Simulation summary

r²SCAN predicts that V7Mo2 (space group C2/m) (+1.5% biaxial strain in the (100) plane) has a longest Mo bond length in the first coordination shell of 2.644 Å and an out-of-plane strain normal to (100) of -1.410 %.